PET-MAD-S 1.6+D3(BJ) (machine-learned potential) predicts that Ge substituting for Ga (next to 3 As and 1 P) in Ga8PAs7 in I-42m (1 in 16) has a substitution energy of 1.0 eV. PET-OMat-S (machine-learned potential) predicts that the point defect Mg_Ge in stannite copper cadmium germanium selenide (1 in every 5 substituted) has a substitution energy of -1.2 eV.